DFT results

[DFT (r2SCAN)] La2Rh3PdP4 (space group P-4m2): G = 62.2 GPa, Young's modulus = 164 GPa, Poisson's ratio = 0.32, mass per unit volume = 7.87 g/cc, bulk modulus = 153 GPa, AU = 0.56
[PET-OMat-S (machine-learned potential)] CaPtP (space group P213): formation energy = -1.12 eV/atom
[r²SCAN+rVV10] RbCmCl4 (space group P-1): density-of-states mass of conduction electrons = 28 m0, effective density of states for electrons at T = 300 K = 3.6e+21 per cm³, energy separation to the next conduction band of the same spin = 0.04 eV, hole mass = 5.8 m0, m*_DOS,h = 7.3 m0, effective density of states in the valence band at 300 K = 5e+20 per cm³
[DFT (r2SCAN)] pyrochlore gadolinium hafnate: V/N = 13.3 Å³ per atom
[DFT (r2SCAN)] La4Rh4Ge3 (space group C2/c): density of states at the Fermi level = 0.42 per eV per atom
[DFT (r2SCAN)] SrPuNbO6 (space group P-31c): energy above hull (E_hull) = 83 meV atom⁻¹, energy of cohesion = 6.25 eV/atom, mass per unit volume = 6.24 g/cc, formation energy E_f calculated with spin–orbit coupling (SOC) = -3.125 eV/atom
[DFT (r2SCAN)] La2GaSbO7 (space group Imma): formation energy = -2.73 eV/atom
[DFT (r2SCAN)] Li2O (space group Fm-3m), (111) surface: surface energy σ = 0.66 J/m2